Computed values

Fe3Ni2CuSi12 (space group P4/mmm); r2SCAN; volume of the unit cell 232.2 Å³; number of atoms in the cell 18; volume per atom 12.90 Å³
rhombohedral ordered Mg0.5Cd0.5O (space group R-3m); r2SCAN; volume of the unit cell (hexagonal axes) 134.5 Å³; number of atoms in the cell 12
cubic Be6CdHgS8 (space group F-43m); PBEsol; volume of the unit cell 1070 Å³; number of formula units Z 4; volume per atom 16.72 Å³
cubic NbRhCo4 (space group F-43m); PBEsol; volume of the unit cell 287.0 Å³; number of atoms in the cell 24; volume per atom 11.96 Å³
monoclinic CaAu2Sn2 (space group P2_1/m); r2SCAN; volume of the unit cell (10 atoms) 245.4 Å³
Mn2Pd3Ni3 (space group Pmmm); GAM; volume of the unit cell 112.4 Å³; number of formula units Z 1; volume per atom 14.05 Å³
YNi4Sb2 (space group P42/mnm); PBEsol; volume of the unit cell 220.2 Å³; number of formula units Z 2
hexagonal MgZrSe2 (space group P6_3/mmc); HSE06; volume of the unit cell (8 atoms) 159.8 Å³